Computed values

cesium bismuth telluride CsBiTe2 (R-3m), neutral vacant tellurium site by r2SCAN+rVV10 => total magnetic moment change ΔM upon vacancy formation 0.00 μ_B
manganese ruthenium arsenide MnRuAs (P-62m), neutral vacant manganese site by r2SCAN meta-GGA => total magnetic moment change ΔM upon vacancy formation -4.14 μ_B
Mo3Po2S4 (Cmcm), neutral S vacancy by HSE06+D3 => total magnetic moment change ΔM upon vacancy formation 0.00 μ_B
Gd8Si4O19 (P2_1), neutral vacant silicon site by r2SCAN meta-GGA => total magnetic moment change ΔM upon vacancy formation 0.00 μ_B